PBEsol predicts that rhombohedral As2 H3 K3 Na3 Sb1 in R3 has a volume of the conventional unit cell (hexagonal axes) of 910.3 Å³ and a number of formula units Z of 3.